Calculated properties

[r2SCAN] PtUO₄ (Immm), temperature: 600, doping: 20: ratio of the best axis's power factor to that of a mix of grains, with holes = 1.85